## BaUZrS6 (P-31c, #163)
r2SCAN+rVV10 results
cell volume per atom: 28.1 Å³/atom